Pt4AuZn10 [R-3m] by DFT (r2SCAN) -> interband ε2 (3 eV) 8.1, interband ε2 (5 eV) 4.3
Ga4SnAs2Se [I-42m] by DFT-PBEsol (remark: doubtful: the gap is so narrow that the bands may be crossed or inverted) -> computed smallest direct gap 0.075 eV
Zn3Ag9La [C2/m, No. 12] by DFT (r2SCAN) -> electrons per atom (filled shells, La 5d) 2.4, band centre from the Fermi level (filled shells, La 5d) -2.33 eV, electrons per atom (filled shells, La 4f) 0.2, band centre from the Fermi level (filled shells, La 4f) -2.23 eV, electrons per atom (filled shells, Ag 4d) 9.8, band centre from the Fermi level (filled shells, Ag 4d) -5.00 eV
InSbTe3 [R3m] by HSE06 + SOC -> undoped Seebeck coefficient with scattering by density of states (300 K) 69 μV/K, undoped Seebeck coefficient with scattering by density of states (600 K) 76 μV/K, undoped Seebeck coefficient with scattering by density of states (900 K) 53 μV/K
SnCu3 [R-3m, No. 166] by DFT (r2SCAN) -> states at the Fermi level per eV per atom of its element (Cu 3d) 0.082, states at the Fermi level per eV per atom of its element (Sn 5s) 0.11, states at the Fermi level per eV per atom of its element (Sn 5p) 0.37
Cu3In [P63/mmc], (10-10) surface by DFT (r2SCAN) -> work function 4.34 eV
CrSnAsO6 [P42nm] by r2SCAN+U -> net moment 0.00 μB/atom
Bi2YbCaRb2 [P-4m2, No. 115] by hybrid DFT (HSE06) -> computed band gap 1.30 eV